{"compound": "Ag4SF2", "space_group": "P21/m", "method": "r2SCAN meta-GGA", "interband absorption onset energy [eV]": 0.51, "percentage of solar radiation absorbed by an opaque slab [%]": 75, "fraction of daylight transmitted by a 10-nm-thick film [%]": 66, "hyperbolic window width [eV]": 0.00, "interband ε2 averaged over 800–2500 nm": 2.2}